First-principles data

With r2SCAN+rVV10 with HSE06 band edges, we obtain for monolayer MoS2 on CuZn(110) (remark: this method failed a lab check: a barrier's change between two contacts, against spectra) an n-type Schottky barrier of 0.466 eV and a p-type Schottky barrier of 1.612 eV.
With r2SCAN+rVV10 with HSE06 band edges, we obtain for the Ni(001)–SnO2(110) (rutile type) interface an n-type Schottky barrier of -0.0196 eV.
In experiments on Ta on Si, the Schottky barrier for electrons is 0.59 eV (n-type Si, contact is silicide formed by reaction of the metal). With r2SCAN with HSE06 band edges, we obtain for Si(110) with a Ta overlayer an n-type Schottky barrier of 0.46 eV and a p-type Schottky barrier of 0.66 eV.
Calculations on BeTe(001) with a Ti5Si3 overlayer with r2SCAN with HSE06 band edges (remark: this method failed a lab check: a barrier's change between two contacts on one III–V crystal; this method failed a lab check: a barrier's change between two nitrides or other such compounds on Si or Ge) yield an n-type Schottky barrier of 2.02 eV and a p-type Schottky barrier of 0.392 eV.
With HSE06 hybrid DFT, we obtain for Zr segregated on the Ti site at the C49-TiSi2(021)/Si(110) contact interface (1.19×10¹⁴ per cm²) (remark: an idealized interface; the same calculation in r2SCAN failed its lab check) an electron SBH of 0.52 eV and a valence-band Schottky barrier of 0.63 eV.
In experiments on Ni on TiO2 (rutile), the Schottky barrier for electrons is 1.1 eV (film, 298 K, effective barrier, thermally grown oxide on Ti, current-voltage). With r2SCAN+rVV10 with HSE06 band edges, we obtain for the Ni(111)–TiO2(101) (anatase structure) interface an n-type Schottky barrier of 0.203 eV.
With r2SCAN+rVV10 with HSE06 band edges, we obtain for NbRh3(111) deposited on TiO2(101) [P42/mnm] (remark: this method failed a lab check: a barrier's change between two metals on one substrate) an n-type Schottky barrier of 0.71 eV and a p-type Schottky barrier of 2.67 eV.
With r2SCAN+rVV10 with HSE06 band edges, we obtain for TmTl(100) deposited on AcOBr(001) (remark: this method failed a lab check: a barrier's change between two metals on one substrate; 4f levels left out) an n-type Schottky barrier of 0.62 eV and a p-type Schottky barrier of 4.57 eV.
Calculations on Bi4Se3(0001) deposited on Li3NbO4(110) with r2SCAN+rVV10 with HSE06 band edges (remark: this method failed a lab check: a barrier's change between two metals on one substrate) yield an n-type Schottky barrier of 2.13 eV and a p-type Schottky barrier of 3.35 eV.
Calculations on P4/mmm MnPt(001) on Fd-3m Ge(100) with r2SCAN+rVV10 with HSE06 band edges (remark: this method failed a lab check: a barrier's change between two metals on one substrate) yield an n-type Schottky barrier of 0.640 eV and a p-type Schottky barrier of 0.0312 eV.
Calculations on Al(110) deposited on Na2S(110), coincidence cell 3 with r2SCAN+rVV10 with HSE06 band edges (remark: this method failed a lab check: a barrier's change between two metals on one substrate) yield an n-type Schottky barrier of 0.461 eV and a p-type Schottky barrier of 3.12 eV.
With r2SCAN+rVV10 with HSE06 band edges, we obtain for YSb(100) deposited on cubic GeTe(100) (remark: this method failed a lab check: a barrier's change between two metals on one substrate) an n-type Schottky barrier of 0.391 eV and a p-type Schottky barrier of -0.109 eV.
With r2SCAN+rVV10 with HSE06 band edges, we obtain for the Cd(0001)–AlN(10−10) (wurtzite type) interface an n-type Schottky barrier of 2.75 eV.
Calculations on InP(001) with a ZrNi2Si2 overlayer with r2SCAN with HSE06 band edges (remark: this method failed its lab check) yield an n-type Schottky barrier of 0.44 eV and a p-type Schottky barrier of 0.90 eV.
Calculations on VIr3(111) deposited on PtS2(0001) with r2SCAN+rVV10 with HSE06 band edges (remark: this method failed a lab check: a barrier's change between two metals on one substrate) yield an n-type Schottky barrier of 0.64 eV and a p-type Schottky barrier of 0.56 eV.
Calculations on ZrSi2(010) deposited on BaS(100) with r2SCAN+rVV10 with HSE06 band edges (remark: this method failed a lab check: a barrier's change between two metals on one substrate) yield an n-type Schottky barrier of 0.188 eV and a p-type Schottky barrier of 2.88 eV.
With r2SCAN+rVV10 with HSE06 band edges, we obtain for MgAu(110) deposited on Zn2SnO4(001) [spinel (100)] (remark: this method failed a lab check: a barrier's change between two metals on one substrate) an n-type Schottky barrier of 0.02 eV and a p-type Schottky barrier of 2.80 eV.
With r2SCAN with HSE06 band edges, we obtain for 6H-SiC(0001) with a TiZn2 overlayer (remark: this method failed its lab check) an n-type Schottky barrier of 0.65 eV and a p-type Schottky barrier of 2.26 eV.
With r2SCAN with HSE06 band edges, we obtain for Si(111) with a ScCu2Ga overlayer (remark: this method failed its lab check) an n-type Schottky barrier of 0.24 eV and a p-type Schottky barrier of 0.88 eV.
With r2SCAN+rVV10 with HSE06 band edges, we obtain for Y2BiO2(001) deposited on InGaSb2(001) [zincblende (100)] (remark: this method failed a lab check: a barrier's change between two metals on one substrate) an n-type Schottky barrier of -0.196 eV and a p-type Schottky barrier of 0.309 eV.
With r2SCAN+rVV10 with HSE06 band edges, we obtain for PdCoO2(0001) deposited on Ta3N5(001) (remark: this method failed a lab check: a barrier's change between two metals on one substrate) an n-type Schottky barrier of 0.48 eV and a p-type Schottky barrier of 1.75 eV.
Calculations on the Tl(0001)–Zr-terminated CaZrO3(010) (orthorhombic perovskite type) interface with r2SCAN+rVV10 with HSE06 band edges yield an n-type Schottky barrier of 1.94 eV.
With r2SCAN with HSE06 band edges, we obtain for AlGaSb2(110) with a W overlayer (remark: this method failed a lab check: a barrier's change between two contacts on one III–V crystal; this method failed a lab check: a barrier's change between two nitrides or other such compounds on Si or Ge) an n-type Schottky barrier of 0.322 eV and a p-type Schottky barrier of 0.525 eV.
With r2SCAN with hybrid band edges, we obtain for the Si3Ge/a-Si0.6Sc0.4O1.8 interface (remark: a learned potential made the glass; this method failed its lab check) a conduction band offset (insulator relative to the semiconductor) of 2.685 eV and a valence band offset (barrier for holes) of 4.253 eV.
With r2SCAN+rVV10 with HSE06 band edges, we obtain for ScAl3(100) deposited on SnO(001) (remark: this method failed a lab check: a barrier's change between two metals on one substrate) an n-type Schottky barrier of -0.06 eV and a p-type Schottky barrier of 0.30 eV.
Calculations on Co(0001) on Y2Si2O7(110) (thortveitite structure) with r2SCAN+rVV10 with HSE06 band edges yield an n-type Schottky barrier of 2.50 eV.
With r2SCAN with hybrid band edges, we obtain for the 4H-SiC/a-GaScO3 interface (remark: a learned potential made the glass; this method failed a lab check: barrier for electrons) a conduction band offset (insulator relative to the semiconductor) of 0.153 eV.
Calculations on YSb(100) deposited on BAsO4(100) with r2SCAN+rVV10 with HSE06 band edges (remark: this method failed a lab check: a barrier's change between two metals on one substrate) yield an n-type Schottky barrier of 0.34 eV and a p-type Schottky barrier of 6.41 eV.
With r2SCAN+rVV10 with HSE06 band edges, we obtain for CoPt(100) deposited on Dy2O3(110) (remark: this method failed a lab check: a barrier's change between two metals on one substrate; 4f levels left out) an n-type Schottky barrier of 1.82 eV and a p-type Schottky barrier of 3.68 eV.
Calculations on Rh(111) deposited on KLaO2(0001), coincidence cell 2 with r2SCAN+rVV10 with HSE06 band edges (remark: this method failed a lab check: a barrier's change between two metals on one substrate) yield an n-type Schottky barrier of 4.44 eV and a p-type Schottky barrier of 0.689 eV.
With r2SCAN with HSE06 band edges, we obtain for Si(110) with a NbGe2 overlayer an n-type Schottky barrier of 0.43 eV and a p-type Schottky barrier of 0.69 eV.
Calculations on LaSn3(111) deposited on CuScS2(11-20) with r2SCAN+rVV10 with HSE06 band edges (remark: this method failed a lab check: a barrier's change between two metals on one substrate) yield an n-type Schottky barrier of 0.74 eV and a p-type Schottky barrier of 1.11 eV.